{"formula": "CaAgSbTe₃", "sg": "P2₁/m", "case": "La_{Ca}, in the growth that favours it most", "xc": "r2SCAN+rVV10 with HSE06 band edges", "remark": "further charges may be stable", "formation energy E_f of the defect with charge +1 for a Fermi level at the top of the valence band [eV]": -0.45, "formation energy E_f of the defect with charge -1 for a Fermi level at the top of the valence band [eV]": 1.92}
{"formula": "Li₂SrGeS₄", "sg": "I4̄2m", "case": "Li_{Ge}, in the growth that favours it most", "xc": "r2SCAN with HSE06 band edges", "formation energy E_f of the defect with charge +3 for a Fermi level at the top of the valence band [eV]": 0.46, "formation energy E_f of the defect with charge +2 for a Fermi level at the top of the valence band [eV]": 0.86, "formation energy E_f of the defect with charge +1 for a Fermi level at the top of the valence band [eV]": 1.41, "formation energy E_f of the defect with charge 0 for a Fermi level at the top of the valence band [eV]": 2.78, "formation energy E_f of the defect with charge -1 for a Fermi level at the top of the valence band [eV]": 3.66, "formation energy E_f of the defect with charge -2 for a Fermi level at the top of the valence band [eV]": 6.11}
{"formula": "delafossite AgAlO2", "sg": "R-3m", "case": "Sm on Ag's site, in equilibrium with the phases into which the crystal would decompose", "xc": "r2SCAN with HSE06 band edges", "remark": "further charges may be stable", "formation energy E_f of the defect with charge +2 for a Fermi level at the top of the valence band [eV]": 2.69, "formation energy E_f of the defect with charge +1 for a Fermi level at the top of the valence band [eV]": 4.77, "formation energy E_f of the defect with charge 0 for a Fermi level at the top of the valence band [eV]": 7.30}
{"formula": "BeZnGe₂As₄", "sg": "I4̄", "case": "O_{As}, in the growth that favours it most", "xc": "r2SCAN with HSE06 band edges", "formation energy E_f of the defect with charge +1 for a Fermi level at the top of the valence band [eV]": 4.18, "formation energy E_f of the defect with charge 0 for a Fermi level at the top of the valence band [eV]": 3.97, "formation energy E_f of the defect with charge -1 for a Fermi level at the top of the valence band [eV]": 4.37, "formation energy E_f of the defect with charge -2 for a Fermi level at the top of the valence band [eV]": 5.73, "formation energy E_f of the defect with charge -3 for a Fermi level at the top of the valence band [eV]": 7.17}
{"formula": "AgBiSCl₂", "sg": "Cmcm", "case": "N_{S}, in the growth that favours it most", "xc": "r2SCAN with HSE06 band edges", "formation energy E_f of the defect with charge +1 for a Fermi level at the top of the valence band [eV]": 3.39, "formation energy E_f of the defect with charge 0 for a Fermi level at the top of the valence band [eV]": 3.27, "formation energy E_f of the defect with charge -1 for a Fermi level at the top of the valence band [eV]": 3.91}
{"formula": "Mg₂CdZnS₄", "sg": "I4̄2m", "case": "N_{S}, in the growth that favours it most", "xc": "r2SCAN with HSE06 band edges", "formation energy E_f of the defect with charge +3 for a Fermi level at the top of the valence band [eV]": 2.48, "formation energy E_f of the defect with charge +2 for a Fermi level at the top of the valence band [eV]": 2.12, "formation energy E_f of the defect with charge +1 for a Fermi level at the top of the valence band [eV]": 2.46, "formation energy E_f of the defect with charge 0 for a Fermi level at the top of the valence band [eV]": 3.12, "formation energy E_f of the defect with charge -1 for a Fermi level at the top of the valence band [eV]": 4.22}
{"formula": "LaTa₃O₉", "sg": "Pnma", "case": "Hᵢ, in the growth that favours it most", "xc": "r2SCAN with HSE06 band edges", "formation energy E_f of the defect with charge +1 for a Fermi level at the top of the valence band [eV]": -2.14, "formation energy E_f of the defect with charge -1 for a Fermi level at the top of the valence band [eV]": 5.03}
{"formula": "Cu2SiS3", "sg": "Cmc21", "case": "Si on Cu's site, in the growth that favours it most", "xc": "r2SCAN with HSE06 band edges", "remark": "further charges may be stable", "formation energy E_f of the defect with charge +3 for a Fermi level at the top of the valence band [eV]": 1.33, "formation energy E_f of the defect with charge +2 for a Fermi level at the top of the valence band [eV]": 1.73, "formation energy E_f of the defect with charge +1 for a Fermi level at the top of the valence band [eV]": 1.91, "formation energy E_f of the defect with charge 0 for a Fermi level at the top of the valence band [eV]": 3.46, "formation energy E_f of the defect with charge -1 for a Fermi level at the top of the valence band [eV]": 5.01}
{"formula": "rubidium molybdenyl iodate", "sg": "Pna2₁", "case": "Sr_{Rb}, in equilibrium with the phases into which the crystal would decompose", "xc": "r2SCAN with HSE06 band edges", "remark": "further charges may be stable", "formation energy E_f of the defect with charge +1 for a Fermi level at the top of the valence band [eV]": -0.62, "formation energy E_f of the defect with charge 0 for a Fermi level at the top of the valence band [eV]": 2.16}
{"formula": "Ca₂HfO₄", "sg": "Pbam", "case": "N_{O}, site 4g at 0.23 0.04 0, in the growth that favours it most", "xc": "r2SCAN with HSE06 band edges", "formation energy E_f of the defect with charge 0 for a Fermi level at the top of the valence band [eV]": 2.01, "formation energy E_f of the defect with charge -1 for a Fermi level at the top of the valence band [eV]": 4.02}
{"formula": "aluminium tantalate", "sg": "I4₁md", "case": "Oᵢ, in the growth that favours it most", "xc": "r2SCAN with HSE06 band edges", "remark": "further charges may be stable", "formation energy E_f of the defect with charge 0 for a Fermi level at the top of the valence band [eV]": 3.49, "formation energy E_f of the defect with charge -2 for a Fermi level at the top of the valence band [eV]": 8.00}
{"formula": "MgGa₂SiAs₄", "sg": "I4̄2m", "case": "Ga_{Mg}, in the growth that favours it most", "xc": "r2SCAN with HSE06 band edges", "formation energy E_f of the defect with charge +1 for a Fermi level at the top of the valence band [eV]": -0.66, "formation energy E_f of the defect with charge 0 for a Fermi level at the top of the valence band [eV]": 0.88}
{"formula": "GaAl₇O₁₂", "sg": "R3̄", "case": "Al_{Ga}, in the growth that favours it most", "xc": "r2SCAN with HSE06 band edges", "remark": "further charges may be stable; Its formation energy is below zero at every Fermi level, so either the crystal takes up this defect in bulk, or a competing phase that would limit it isn't listed", "formation energy E_f of the defect with charge 0 for a Fermi level at the top of the valence band [eV]": -0.22}
{"formula": "Ga₂TeSe₄", "sg": "I4/m", "case": "V_{Ga}, in the growth that favours it most", "xc": "r2SCAN+rVV10 with HSE06 band edges", "remark": "further charges may be stable", "formation energy E_f of the defect with charge +3 for a Fermi level at the top of the valence band [eV]": 2.53, "formation energy E_f of the defect with charge +1 for a Fermi level at the top of the valence band [eV]": 1.99, "formation energy E_f of the defect with charge 0 for a Fermi level at the top of the valence band [eV]": 2.14, "formation energy E_f of the defect with charge -1 for a Fermi level at the top of the valence band [eV]": 2.41, "formation energy E_f of the defect with charge -2 for a Fermi level at the top of the valence band [eV]": 2.93}
{"formula": "SrYF5", "sg": "C2/c", "case": "Sr on Y's site, in the growth that favours it most", "xc": "r2SCAN with HSE06 band edges", "remark": "further charges may be stable", "formation energy E_f of the defect with charge -1 for a Fermi level at the top of the valence band [eV]": 3.75}
{"formula": "In₂AlSb₃", "sg": "I4̄m2", "case": "Hᵢ, in the growth that favours it most", "xc": "r2SCAN+rVV10 with HSE06 band edges", "formation energy E_f of the defect with charge +1 for a Fermi level at the top of the valence band [eV]": 1.42, "formation energy E_f of the defect with charge -1 for a Fermi level at the top of the valence band [eV]": 2.15}
{"formula": "TmOI", "sg": "P4/nmm", "case": "Se on I's site, in the growth that favours it most", "xc": "r2SCAN+rVV10 with HSE06 band edges", "formation energy E_f of the defect with charge +1 for a Fermi level at the top of the valence band [eV]": 1.25, "formation energy E_f of the defect with charge 0 for a Fermi level at the top of the valence band [eV]": 1.95, "formation energy E_f of the defect with charge -1 for a Fermi level at the top of the valence band [eV]": 2.90}
{"formula": "HgZn₃Se₄", "sg": "Pmn2₁", "case": "V_{Zn}, site 2a at 0 0.83 0.49, in the growth that favours it most", "xc": "r2SCAN+rVV10 with HSE06 band edges", "formation energy E_f of the defect with charge +4 for a Fermi level at the top of the valence band [eV]": 2.37, "formation energy E_f of the defect with charge +3 for a Fermi level at the top of the valence band [eV]": 1.87, "formation energy E_f of the defect with charge +2 for a Fermi level at the top of the valence band [eV]": 1.49, "formation energy E_f of the defect with charge +1 for a Fermi level at the top of the valence band [eV]": 2.18, "formation energy E_f of the defect with charge 0 for a Fermi level at the top of the valence band [eV]": 1.57, "formation energy E_f of the defect with charge -1 for a Fermi level at the top of the valence band [eV]": 2.38}
{"formula": "orthorhombic perovskite YGaO₃", "case": "Cl_{O}, site 8d at 0.2 0.55 0.7, in the growth that favours it most", "xc": "r2SCAN with HSE06 band edges", "remark": "further charges may be stable", "formation energy E_f of the defect with charge +1 for a Fermi level at the top of the valence band [eV]": -0.55, "formation energy E_f of the defect with charge -1 for a Fermi level at the top of the valence band [eV]": 11.21}
{"formula": "β-calcium tetraborate", "case": "V_{O}, site 2a at 0 0.78 0.6, in the growth that favours it most", "xc": "r2SCAN with HSE06 band edges", "formation energy E_f of the defect with charge -4 for a Fermi level at the top of the valence band [eV]": 32.24}
{"formula": "ZrOTe", "sg": "P4/nmm", "case": "O_{Te}, in the growth that favours it most", "xc": "r2SCAN+rVV10 with HSE06 band edges", "formation energy E_f of the defect with charge 0 for a Fermi level at the top of the valence band [eV]": 1.89}
{"formula": "InSiP₃", "sg": "Pnma", "case": "Ge_{P}, site 8d at 0.1 0.07 0.59, in the growth that favours it most", "xc": "r2SCAN with HSE06 band edges", "formation energy E_f of the defect with charge 0 for a Fermi level at the top of the valence band [eV]": 0.88, "formation energy E_f of the defect with charge -1 for a Fermi level at the top of the valence band [eV]": 0.89}
{"formula": "Ba₅Si₂N₆", "sg": "P2₁2₁2₁", "case": "Tb_{Ba}, site 4a at 0.17 0.74 0.23, in equilibrium with the phases into which the crystal would decompose", "xc": "r2SCAN with HSE06 band edges", "remark": "further charges may be stable", "formation energy E_f of the defect with charge +1 for a Fermi level at the top of the valence band [eV]": -0.66, "formation energy E_f of the defect with charge -1 for a Fermi level at the top of the valence band [eV]": 4.36}
{"formula": "ilmenite-type CuVO₃", "sg": "R3̄", "case": "Hᵢ, in the growth that favours it most", "xc": "r2SCAN with HSE06 band edges", "formation energy E_f of the defect with charge +1 for a Fermi level at the top of the valence band [eV]": 0.09, "formation energy E_f of the defect with charge 0 for a Fermi level at the top of the valence band [eV]": 1.04, "formation energy E_f of the defect with charge -1 for a Fermi level at the top of the valence band [eV]": 2.49}
{"formula": "SrTiSiO₅", "sg": "C2/c", "case": "Hᵢ, in the growth that favours it most", "xc": "r2SCAN with HSE06 band edges", "remark": "further charges may be stable", "formation energy E_f of the defect with charge +1 for a Fermi level at the top of the valence band [eV]": -2.43, "formation energy E_f of the defect with charge 0 for a Fermi level at the top of the valence band [eV]": 1.27, "formation energy E_f of the defect with charge -1 for a Fermi level at the top of the valence band [eV]": 6.48}
{"formula": "perovskite SrHfS3", "sg": "Pnma", "case": "Hf vacancy, in the growth that favours it most", "xc": "r2SCAN with HSE06 band edges", "formation energy E_f of the defect with charge +4 for a Fermi level at the top of the valence band [eV]": -0.33, "formation energy E_f of the defect with charge +3 for a Fermi level at the top of the valence band [eV]": 0.41, "formation energy E_f of the defect with charge +2 for a Fermi level at the top of the valence band [eV]": 0.67, "formation energy E_f of the defect with charge +1 for a Fermi level at the top of the valence band [eV]": 1.75, "formation energy E_f of the defect with charge 0 for a Fermi level at the top of the valence band [eV]": 2.15, "formation energy E_f of the defect with charge -1 for a Fermi level at the top of the valence band [eV]": 3.94}
{"formula": "BaMg₅As₄", "sg": "P3̄m1", "case": "Al_{Mg}, site 2d at 1/3 2/3 0.21, in the growth that favours it most", "xc": "r2SCAN with HSE06 band edges", "formation energy E_f of the defect with charge +1 for a Fermi level at the top of the valence band [eV]": -0.79, "formation energy E_f of the defect with charge 0 for a Fermi level at the top of the valence band [eV]": 0.57}
{"formula": "Zn2TeS", "sg": "Cm", "case": "Al on Zn's site, site 2a at 0 0 0, in the growth that favours it most", "xc": "r2SCAN with HSE06 band edges", "formation energy E_f of the defect with charge +1 for a Fermi level at the top of the valence band [eV]": -0.75, "formation energy E_f of the defect with charge 0 for a Fermi level at the top of the valence band [eV]": 1.32, "formation energy E_f of the defect with charge -1 for a Fermi level at the top of the valence band [eV]": 3.49}
{"formula": "cadmium diarsenide", "sg": "I4₁22", "case": "N_{As}, in the growth that favours it most", "xc": "r2SCAN+rVV10 with HSE06 band edges", "formation energy E_f of the defect with charge +2 for a Fermi level at the top of the valence band [eV]": 2.79, "formation energy E_f of the defect with charge +1 for a Fermi level at the top of the valence band [eV]": 2.64, "formation energy E_f of the defect with charge 0 for a Fermi level at the top of the valence band [eV]": 2.54, "formation energy E_f of the defect with charge -1 for a Fermi level at the top of the valence band [eV]": 4.13, "formation energy E_f of the defect with charge -2 for a Fermi level at the top of the valence band [eV]": 5.41}
{"formula": "MgCdO₂", "sg": "R3̄m", "case": "Li_{Cd}, in the growth that favours it most", "xc": "r2SCAN with HSE06 band edges", "formation energy E_f of the defect with charge +1 for a Fermi level at the top of the valence band [eV]": 1.02, "formation energy E_f of the defect with charge 0 for a Fermi level at the top of the valence band [eV]": 1.29, "formation energy E_f of the defect with charge -1 for a Fermi level at the top of the valence band [eV]": 1.90}
{"formula": "γ-Ge3N4", "sg": "Fd-3m", "case": "N on Ge's site, site 8a at 0.12 0.12 0.12, in equilibrium with the phases into which the crystal would decompose", "xc": "r2SCAN with HSE06 band edges", "remark": "further charges may be stable", "formation energy E_f of the defect with charge +1 for a Fermi level at the top of the valence band [eV]": 5.39, "formation energy E_f of the defect with charge 0 for a Fermi level at the top of the valence band [eV]": 7.55, "formation energy E_f of the defect with charge -1 for a Fermi level at the top of the valence band [eV]": 9.33, "formation energy E_f of the defect with charge -2 for a Fermi level at the top of the valence band [eV]": 12.79, "formation energy E_f of the defect with charge -3 for a Fermi level at the top of the valence band [eV]": 16.57}
{"formula": "Sr₂SnS₄", "sg": "Ama2", "case": "N_{S}, site 4b at 0.25 0.07 0.81, in the growth that favours it most", "xc": "r2SCAN+rVV10 with HSE06 band edges", "formation energy E_f of the defect with charge +2 for a Fermi level at the top of the valence band [eV]": 1.89, "formation energy E_f of the defect with charge 0 for a Fermi level at the top of the valence band [eV]": 3.57, "formation energy E_f of the defect with charge -1 for a Fermi level at the top of the valence band [eV]": 5.05}